Simulation summary

Compound, Symmetry, Case, Method, Largest paramagnetic-state d-shell local moment at long times [μ_B], Largest equal-time local magnetic moment of any d shell [μ_B]
CoI3, R-3, at 1.5 GPa, PBEsol+DMFT, 0.000, 1.292